Simulation summary

[PBEsol+DMFT] MnFe2Si (Fm-3m, no. 225), Li-for-Fe substitution, site fraction 1/16: largest long-lived d-shell local moment in the paramagnetic state = 2.870 μB, largest instantaneous d-shell moment m_inst = 3.170 μB
[PBEsol+DMFT] MnIr3 (P4/mmm, no. 123) (remark: not the ground state): largest long-lived d-shell local moment in the paramagnetic state = 1.628 μB, largest instantaneous d-shell moment m_inst = 2.560 μB, quasi-particle mass in units of the bare band mass = 2.294
[PBEsol+DMFT] Pd3Se (Cmcm, no. 63): largest long-lived d-shell local moment in the paramagnetic state = 0.025 μB, largest instantaneous d-shell moment m_inst = 0.711 μB, quasi-particle mass in units of the bare band mass = 1.079
[PBEsol+DMFT] CrCdAlF6 (P312, no. 149), constrained to the CrCdInF6 lattice: largest long-lived d-shell local moment in the paramagnetic state = 2.933 μB, largest instantaneous d-shell moment m_inst = 3.015 μB
[PBEsol+DMFT] BaPd2Sb2 (I4/mmm, no. 139): largest long-lived d-shell local moment in the paramagnetic state = 0.021 μB, largest instantaneous d-shell moment m_inst = 0.652 μB, quasi-particle mass in units of the bare band mass = 1.014
[PBEsol+DMFT] TaNbGe (Fmmm, no. 69): largest long-lived d-shell local moment in the paramagnetic state = 0.081 μB, largest instantaneous d-shell moment m_inst = 1.731 μB, quasi-particle mass in units of the bare band mass = 1.058
[PBEsol+DMFT] Fe3In (P63/mmc): largest long-lived d-shell local moment in the paramagnetic state = 1.983 μB, largest instantaneous d-shell moment m_inst = 2.442 μB
[PBEsol+DMFT] TiVN2 (R-3m), -2.4% uniaxial strain along [11-20]: largest long-lived d-shell local moment in the paramagnetic state = 0.661 μB, largest instantaneous d-shell moment m_inst = 1.902 μB, quasi-particle mass in units of the bare band mass = 1.722
[PBEsol+DMFT] Zr3PtNiAgAl3 (P-6, no. 174): largest long-lived d-shell local moment in the paramagnetic state = 0.027 μB, largest instantaneous d-shell moment m_inst = 1.004 μB, quasi-particle mass in units of the bare band mass = 1.015
[PBEsol+DMFT] NiPt3Co4 (C222): largest long-lived d-shell local moment in the paramagnetic state = 1.486 μB, largest instantaneous d-shell moment m_inst = 1.857 μB, quasi-particle mass in units of the bare band mass = 3.275
[PBEsol+DMFT] CuO (P4_2/mmc, no. 131), constrained to the AgO lattice: largest long-lived d-shell local moment in the paramagnetic state = 0.897 μB, largest instantaneous d-shell moment m_inst = 0.962 μB
[PBEsol+DMFT] β-SeO2 (Pmc21), Fe substituting for Se (site 1 of 2), 25% Fe: largest long-lived d-shell local moment in the paramagnetic state = 3.782 μB, largest instantaneous d-shell moment m_inst = 3.905 μB
[PBEsol+DMFT] Mn6CAs2 (P-31m, no. 162), P = 10 GPa: largest long-lived d-shell local moment in the paramagnetic state = 0.617 μB, largest instantaneous d-shell moment m_inst = 2.083 μB, quasi-particle mass in units of the bare band mass = 1.743
[PBEsol+DMFT] MnRh2In (Fm-3m, no. 225) (remark: not the ground state): largest long-lived d-shell local moment in the paramagnetic state = 4.025 μB, largest instantaneous d-shell moment m_inst = 4.123 μB
[PBEsol+DMFT] BaRh2Ga5 (C2/m): largest long-lived d-shell local moment in the paramagnetic state = 0.005 μB, largest instantaneous d-shell moment m_inst = 1.144 μB, quasi-particle mass in units of the bare band mass = 1.032
[PBEsol+DMFT] TaAlCo3Ni (R3m): largest long-lived d-shell local moment in the paramagnetic state = 0.276 μB, largest instantaneous d-shell moment m_inst = 1.459 μB, quasi-particle mass in units of the bare band mass = 1.445
[PBEsol+DMFT] MgV2O6 (C2/m, no. 12), -3.6% [100] uniaxial strain: largest long-lived d-shell local moment in the paramagnetic state = 0.061 μB, largest instantaneous d-shell moment m_inst = 1.464 μB
[PBEsol+DMFT] GdMnRuSi2 (I-4m2), on the lattice of GdMnRuGe2: largest long-lived d-shell local moment in the paramagnetic state = 2.683 μB, largest instantaneous d-shell moment m_inst = 3.042 μB
[PBEsol+DMFT] TiTaSn4 (I4/mcm, no. 140), Nb-for-Ti substitution, site fraction 1/4: largest long-lived d-shell local moment in the paramagnetic state = 0.370 μB, largest instantaneous d-shell moment m_inst = 1.778 μB
[PBEsol+DMFT] CaFe2B2 (I4/mmm, no. 139): largest long-lived d-shell local moment in the paramagnetic state = 0.508 μB, largest instantaneous d-shell moment m_inst = 1.735 μB, quasi-particle mass in units of the bare band mass = 1.730
[PBEsol+DMFT] InCo2AsP (Fmm2), on the lattice of MgCo2AsP: largest long-lived d-shell local moment in the paramagnetic state = 0.186 μB, largest instantaneous d-shell moment m_inst = 1.367 μB, quasi-particle mass in units of the bare band mass = 1.339
[PBEsol+DMFT] Mn2Pb3Se3Te2 (R-3m, no. 166): largest long-lived d-shell local moment in the paramagnetic state = 4.837 μB, largest instantaneous d-shell moment m_inst = 4.854 μB
[PBEsol+DMFT] MoGe2 (P6_222, no. 180): largest long-lived d-shell local moment in the paramagnetic state = 0.086 μB, largest instantaneous d-shell moment m_inst = 1.727 μB, quasi-particle mass in units of the bare band mass = 1.071
[PBEsol+DMFT] NiTeO (P4/nmm, no. 129): largest long-lived d-shell local moment in the paramagnetic state = 1.572 μB, largest instantaneous d-shell moment m_inst = 1.757 μB